First-principles data

Task: estimate the DFT (r2SCAN) result for Ni4Pd5Cu (space group P4/mmm).
Answer: magnetization 0.45 T and spin polarisation at the Fermi level -74 %